Calculated properties

Compound & Space group & Theory & Result \\
\hline
Rb1 S3 Ta1 & Pna2₁ & r2SCAN+rVV10 & unit cell volume (Z = 4) 519.0 Å³; volume per atom 25.95 Å³ \\
Na3 Te4 V1 & R3m & r2SCAN+D3(BJ)-ATM & volume of the unit cell (hexagonal axes, 24 atoms) 719.8 Å³ \\
InSb3SSe5 & Cm & rVV10 & unit cell volume (20 atoms) 547.4 Å³; volume per atom 27.37 Å³ \\
MgCdTeS & Pm & DFT-r2SCAN & volume of the conventional unit cell (8 atoms) 235.3 Å³ \\
Ag1 Al1 S2 & P6₃/mmc & PET-OMat-S (machine-learned potential) & unit cell volume 160.9 Å³; number of formula units Z 2; volume per atom 20.11 Å³ \\
Fe2 In4 Pr5 & Pbam & DFT-PBE & cell volume (22 atoms) 581.5 Å³; volume per atom 26.43 Å³ \\
Au4 Lu1 & I4/m & PET-OMat-S (machine-learned potential) & cell volume 188.9 Å³; number of atoms in the cell 10; volume per atom 18.89 Å³ \\
Hg4 Mg1 S2 Se3 & R3m & DFT-PBEsol & volume of the unit cell (hexagonal axes) 809.2 Å³; number of formula units Z 3 \\
RbLuSeBr2 & Pnma & r2SCAN+rVV10 & volume of the unit cell 632.4 Å³; number of formula units Z 4 \\
Cd4 Hg3 S6 Se1 & R3m & GAM & cell volume V (hexagonal axes, Z = 3) 1179 Å³ \\
ordered Cd₀.₂₅Zn₀.₇₅Se₀.₅Te₀.₅ & P3m1 & SevenNet-0 (machine-learned potential) & cell volume V 224.9 Å³; number of atoms in the cell 8 \\
O8 Pb1 S2 Sr1 & P3̄m1 & DFT-r2SCAN & cell volume V 192.7 Å³; number of atoms in the cell 12 \\
Cs2 H2 Pd1 & Pnnm & r2SCAN+rVV10 & unit cell volume (Z = 2) 305.2 Å³ \\
SrPt2SnBi & P21/m & r2SCAN+rVV10 & cell volume V 240.6 Å³; number of formula units Z 2 \\
NiAs-type ScTe & P6₃/mmc & DFT-PBEsol & unit cell volume (Z = 2) 98.20 Å³ \\
Br6 K1 Pb1 Rb2 & P2₁/c & r2SCAN+rVV10 & unit-cell volume 740.8 Å³; number of atoms in the cell 20; volume per atom 37.04 Å³ \\
Bi1 Ga4 Sb3 & P4̄3m & mBEEF & conventional cell volume (8 atoms) 238.0 Å³ \\
B4 Co1 Nb2 & C2/m & DFT-r2SCAN & unit cell volume (28 atoms) 263.2 Å³ \\
HgPdTeO6 & P-31c & r2SCAN+rVV10 & unit cell volume (18 atoms) 227.7 Å³; volume per atom 12.65 Å³ \\
Cr1 N1 Ti1 & P4/nmm & DFT-PBEsol & cell volume V 60.64 Å³; number of atoms in the cell 6; volume per atom 10.11 Å³ \\
Ir1 Te4 V1 & Cm & r2SCAN+rVV10 & volume of the conventional unit cell 303.0 Å³; number of atoms in the cell 12 \\
Ge2 Lu1 Mn2 & I4/mmm & PET-OMat-S (machine-learned potential) & unit-cell volume 163.1 Å³; number of atoms in the cell 10 \\
Al1 Au1 Hf1 Pd1 & F4̄3m & DFT-r2SCAN & unit cell volume 272.0 Å³; number of atoms in the cell 16; volume per atom 17.00 Å³ \\
As2 Pb1 Si1 & R3m & PBE+D3(BJ) & unit cell volume (hexagonal axes) 340.4 Å³; number of atoms in the cell 12 \\
Mn2CrAl & Fm-3m & DFT-r2SCAN & volume of the conventional unit cell 231.4 Å³; number of atoms in the cell 16 \\
S1 Si1 Th1 & I4/mmm & r2SCAN+rVV10 & conventional cell volume 260.9 Å³; number of formula units Z 4; volume per atom 21.74 Å³ \\
Li2 N2 O1 U1 & P4/mmm & DFT-r2SCAN & cell volume V 79.68 Å³; number of atoms in the cell 6; volume per atom 13.28 Å³ \\
Nb1 Pt1 Ti2 & Fm3̄m & DFT-r2SCAN & cell volume (Z = 4) 253.9 Å³ \\
Ca5Cu2N4 & P4/ncc & r2SCAN+rVV10 & volume of the conventional unit cell 774.0 Å³; number of formula units Z 4 \\
C15 TaV2 & Fd-3m & vdW-DF2 & cell volume V 379.7 Å³; number of atoms in the cell 24 \\
C2 Mo1 Si1 & P6₃mc & DFT-PBE & unit cell volume (Z = 2) 93.92 Å³ \\
La3In2Ga & P-3m1 & DFT-r2SCAN & volume of the unit cell 177.9 Å³; number of formula units Z 1 \\